{"formula": "MnPt3O6", "sg": "Cmmm", "xc": "SOGGA", "remark": "not the ground state", "conventional cell volume (20 atoms) [Å³]": 224.1}
{"formula": "AuPb", "sg": "P63/mmc", "xc": "WC", "conventional cell volume [Å³]": 99.79, "number of atoms in the cell": 4}
{"formula": "VSiAs", "sg": "I4/mmm", "xc": "r²SCAN", "conventional cell volume [Å³]": 174.1, "number of formula units Z": 4}
{"formula": "KAlTe2", "sg": "I4/mcm", "xc": "GGA-PBE", "conventional cell volume (Z = 4) [Å³]": 537.6}
{"formula": "SrNiPb3", "sg": "I4mm", "xc": "GGA-PBEsol", "conventional cell volume [Å³]": 265.6, "number of atoms in the cell": 10}
{"formula": "ZrGeO4 (zirconium germanate)", "sg": "I41/a", "xc": "r²SCAN+rVV10", "conventional cell volume (24 atoms) [Å³]": 249.8}
{"formula": "Ba2AlSbS2", "sg": "Pnma", "xc": "HSE06", "conventional cell volume [Å³]": 737.3, "number of atoms in the cell": 24}
{"formula": "CuSb2", "sg": "Pnnm", "xc": "r²SCAN", "conventional cell volume (6 atoms) [Å³]": 138.6}
{"formula": "rock-salt tantalum carbide", "xc": "LDA", "conventional cell volume (Z = 4) [Å³]": 85.83}
{"formula": "zinc-blende GaSb", "sg": "F-43m", "xc": "r²SCAN", "conventional cell volume [Å³]": 229.7, "number of formula units Z": 4}
{"formula": "TaIrCuNi3", "sg": "R3m", "xc": "HSE06", "conventional cell volume (hexagonal axes, 18 atoms) [Å³]": 217.0}
{"formula": "LuCN2F", "sg": "Cmcm", "xc": "GGA-PBEsol", "conventional cell volume (Z = 4) [Å³]": 221.6, "volume per atom [Å³]": 11.08}
{"formula": "Al3Co", "sg": "Pm-3m", "xc": "GGA-PBEsol", "conventional cell volume (4 atoms) [Å³]": 53.19}
{"formula": "Y6Cu2Ag", "sg": "P-62m", "xc": "r²SCAN+rVV10", "conventional cell volume [Å³]": 229.3, "number of formula units Z": 1, "volume per atom [Å³]": 25.48}
{"formula": "Ruddlesden-Popper Ba2ZrO4", "sg": "I4/mmm", "xc": "SevenNet-l3i5 (machine-learned potential)", "conventional cell volume (14 atoms) [Å³]": 245.7, "volume per atom [Å³]": 17.55}
{"formula": "ScCu6Ga6", "sg": "Immm", "xc": "r²SCAN", "conventional cell volume [Å³]": 361.4, "number of atoms in the cell": 26}
{"formula": "Sc2SnSb", "sg": "Cmcm", "xc": "r²SCAN", "conventional cell volume (16 atoms) [Å³]": 394.7, "volume per atom [Å³]": 24.67}
{"formula": "CuAlCl4", "sg": "P-42c", "xc": "r²SCAN", "conventional cell volume [Å³]": 295.4, "number of formula units Z": 2, "volume per atom [Å³]": 24.62}
{"formula": "Sc4HfZrIn2", "sg": "I4/mmm", "xc": "LDA", "conventional cell volume [Å³]": 340.9, "number of formula units Z": 2}
{"formula": "BaZn2GaGe", "sg": "I-4m2", "xc": "MS-PBEl", "conventional cell volume (10 atoms) [Å³]": 220.5, "volume per atom [Å³]": 22.05}
{"formula": "ScAgGa", "sg": "P-6m2", "xc": "r²SCAN", "conventional cell volume (3 atoms) [Å³]": 55.11}
{"formula": "Y4AgIn3", "sg": "P4/mmm", "xc": "r²SCAN", "conventional cell volume (Z = 1) [Å³]": 206.9}
{"formula": "B19 TiPt", "sg": "Pmma", "xc": "MS2", "conventional cell volume (4 atoms) [Å³]": 60.80}
{"formula": "LaCdNpO6", "sg": "P-31c", "xc": "r²SCAN", "conventional cell volume [Å³]": 281.2, "number of formula units Z": 2}
{"formula": "Mg2Ir5NiB2", "sg": "P4/mbm", "xc": "GGA-PBEsol", "conventional cell volume (Z = 2) [Å³]": 249.7}
{"formula": "chalcopyrite BeSiP2", "xc": "r²SCAN", "conventional cell volume [Å³]": 266.7, "number of atoms in the cell": 16}
{"formula": "In (indium)", "sg": "Im-3m", "xc": "GGA-PBEsol", "conventional cell volume [Å³]": 51.48, "number of atoms in the cell": 2}
{"formula": "KMgSbBr5Cl", "sg": "P1", "xc": "GGA-PBEsol", "conventional cell volume [Å³]": 300.0, "number of formula units Z": 1}
{"formula": "AlB2-type BaGa2", "sg": "P6/mmm", "xc": "optB88-vdW", "conventional cell volume (3 atoms) [Å³]": 86.68}
{"formula": "RbKHgP", "sg": "P63mc", "xc": "r²SCAN", "conventional cell volume [Å³]": 251.5, "number of atoms in the cell": 8}
{"formula": "TbHg", "sg": "Pm-3m", "xc": "GGA-PBEsol", "conventional cell volume (Z = 1) [Å³]": 50.22, "volume per atom [Å³]": 25.11}
{"formula": "Ag3AuAl4", "sg": "I4mm", "xc": "EAM (force field)", "conventional cell volume [Å³]": 278.4, "number of formula units Z": 2, "volume per atom [Å³]": 17.40}